First-principles data

Compound	Space group	Theory	Result
Y2CoGa8	P4/mmm	r2SCAN	Ga 4p electron count per atom (filled states) 2.0; centroid of the occupied Ga 4p PDOS (EF = 0) -3.54 eV
Fe2RhPd2Pt	Pmc2_1, #26	r2SCAN	Fe 3d electron count per atom (filled states) 6.4; centroid of the occupied Fe 3d PDOS (EF = 0) -3.87 eV; Rh 4d electron count per atom (filled states) 8.3; centroid of the occupied Rh 4d PDOS (EF = 0) -2.66 eV; Pd 4d electron count per atom (filled states) 9.3; centroid of the occupied Pd 4d PDOS (EF = 0) -3.17 eV
NaCeOsH6	F-43m	r2SCAN	H 1s electron count per atom (filled states) 1.2; occupied H 1s band center relative to the valence band maximum -4.68 eV
NaPt2Se3	P-3m1, #164	r2SCAN	Pt 5d electron count per atom (filled states) 8.7; occupied Pt 5d band center relative to the valence band maximum -2.66 eV; Se 4p electron count per atom (filled states) 4.4; occupied Se 4p band center relative to the valence band maximum -3.05 eV
LiMnNp2O8	Cmmm, #65	r²SCAN+U	O 2p electron count per atom (filled states) 4.6; occupied O 2p band center relative to the valence band maximum -2.66 eV
Sb2OF8	P2/c, #13	r²SCAN+rVV10	Sb 5s electron count per atom (filled states) 0.6; occupied Sb 5s band center relative to the valence band maximum -7.77 eV; Sb 5p electron count per atom (filled states) 0.9; occupied Sb 5p band center relative to the valence band maximum -4.28 eV; O 2p electron count per atom (filled states) 5.1; occupied O 2p band center relative to the valence band maximum -1.39 eV
Y2CoCu3Ga4	P-4m2, #115	r2SCAN	Y 4d electron count per atom (filled states) 2.1; centroid of the occupied Y 4d PDOS (EF = 0) -2.35 eV; Co 3d electron count per atom (filled states) 7.8; centroid of the occupied Co 3d PDOS (EF = 0) -2.07 eV; Cu 3d electron count per atom (filled states) 9.7; centroid of the occupied Cu 3d PDOS (EF = 0) -3.48 eV
PaOI2	R3m	r²SCAN+rVV10	I 5p electron count per atom (filled states) 5.1; occupied I 5p band center relative to the valence band maximum -3.42 eV
C14H7F4NO	P-1	r²SCAN+rVV10	N 2p electron count per atom (filled states) 3.5; occupied N 2p band center relative to the valence band maximum -3.67 eV; F 2p electron count per atom (filled states) 5.2; occupied F 2p band center relative to the valence band maximum -6.84 eV
La8RuGe2	C2/m, #12	r2SCAN	La 5d electron count per atom (filled states) 2.2; centroid of the occupied La 5d PDOS (EF = 0) -1.36 eV; La 4f electron count per atom (filled states) 0.1; centroid of the occupied La 4f PDOS (EF = 0) -1.16 eV; Ru 4d electron count per atom (filled states) 7.4; centroid of the occupied Ru 4d PDOS (EF = 0) -2.07 eV
Co4Al3Ge	Pmmm, #47	r2SCAN	Ge 4p electron count per atom (filled states) 2.9; centroid of the occupied Ge 4p PDOS (EF = 0) -5.25 eV
Hf2NiPdCu2In2	P-4m2	r2SCAN	Hf 5d electron count per atom (filled states) 3.2; centroid of the occupied Hf 5d PDOS (EF = 0) -2.57 eV; Ni 3d electron count per atom (filled states) 8.9; centroid of the occupied Ni 3d PDOS (EF = 0) -1.88 eV; Pd 4d electron count per atom (filled states) 9.2; centroid of the occupied Pd 4d PDOS (EF = 0) -3.72 eV
Zr3Fe7ZnAl	R3m, #160	r2SCAN	Zr 4d electron count per atom (filled states) 3.3; centroid of the occupied Zr 4d PDOS (EF = 0) -2.14 eV; Fe 3d electron count per atom (filled states) 6.8; centroid of the occupied Fe 3d PDOS (EF = 0) -2.35 eV; Zn 3d electron count per atom (filled states) 9.9; centroid of the occupied Zn 3d PDOS (EF = 0) -7.38 eV
BaRhGe	P21/c	r2SCAN	Ge 4p electron count per atom (filled states) 3.2; centroid of the occupied Ge 4p PDOS (EF = 0) -2.49 eV
Cu3VTe3Se	R3m, #160	r2SCAN	Te 5p electron count per atom (filled states) 4.5; occupied Te 5p band center relative to the valence band maximum -3.13 eV; Se 4p electron count per atom (filled states) 4.6; occupied Se 4p band center relative to the valence band maximum -3.80 eV
KGd(SO4)2·H2O	P2_1/c, #14	r2SCAN	H 1s electron count per atom (filled states) 0.3; occupied H 1s band center relative to the valence band maximum -6.83 eV; S 3p electron count per atom (filled states) 1.2; occupied S 3p band center relative to the valence band maximum -5.95 eV; O 2p electron count per atom (filled states) 4.9; occupied O 2p band center relative to the valence band maximum -2.77 eV
La6Ni3Ag	P2_1/m, #11	r2SCAN	La 5d electron count per atom (filled states) 2.3; centroid of the occupied La 5d PDOS (EF = 0) -1.54 eV; La 4f electron count per atom (filled states) 0.2; centroid of the occupied La 4f PDOS (EF = 0) -1.47 eV; Ni 3d electron count per atom (filled states) 8.8; centroid of the occupied Ni 3d PDOS (EF = 0) -2.12 eV
KTl2BSe3	P2_1/m, #11	r²SCAN+rVV10	Se 4p electron count per atom (filled states) 4.5; occupied Se 4p band center relative to the valence band maximum -2.38 eV
CdMn2TiO6	R3	r²SCAN+U	O 2p electron count per atom (filled states) 5.1; occupied O 2p band center relative to the valence band maximum -3.77 eV
Sc6HfIn5	Immm, #71	r2SCAN	Sc 3d electron count per atom (filled states) 1.8; centroid of the occupied Sc 3d PDOS (EF = 0) -1.40 eV; Hf 5d electron count per atom (filled states) 3.1; centroid of the occupied Hf 5d PDOS (EF = 0) -1.31 eV; In 5s electron count per atom (filled states) 1.2; centroid of the occupied In 5s PDOS (EF = 0) -5.93 eV
MnAl6	Cmcm, #63	r2SCAN	Mn 3d electron count per atom (filled states) 6.2; centroid of the occupied Mn 3d PDOS (EF = 0) -1.87 eV; Al 3p electron count per atom (filled states) 2.1; centroid of the occupied Al 3p PDOS (EF = 0) -4.22 eV
AgCdMnCl6	P-31c, #163	r²SCAN+U	Ag 4d electron count per atom (filled states) 9.7; centroid of the occupied Ag 4d PDOS (EF = 0) -2.52 eV; Cd 4d electron count per atom (filled states) 10; centroid of the occupied Cd 4d PDOS (EF = 0) -7.43 eV; Mn 3d electron count per atom (filled states) 5.1; centroid of the occupied Mn 3d PDOS (EF = 0) -3.62 eV
SrPt3ZnB	P6/mmm, #191	r2SCAN	Pt 5d electron count per atom (filled states) 9.1; centroid of the occupied Pt 5d PDOS (EF = 0) -3.87 eV; Zn 3d electron count per atom (filled states) 10; centroid of the occupied Zn 3d PDOS (EF = 0) -7.39 eV; B 2p electron count per atom (filled states) 2.6; centroid of the occupied B 2p PDOS (EF = 0) -5.21 eV
Zr4AgAuC2	Amm2, #38	r2SCAN	C 2p electron count per atom (filled states) 3.3; centroid of the occupied C 2p PDOS (EF = 0) -3.08 eV